DFT results

At the DFT-r2SCAN level, a neutral carbon interstitial (C_i) in AuLaAs (P3m1) (27 atoms/cell) shows a max. displacement of host atoms of 0.506 angstrom.